First-principles data

HgZn2Sn3P6 (P-4m2), -2% biaxial strain in the (110) plane; PBE; volume per atom 23.7 Å³ per atom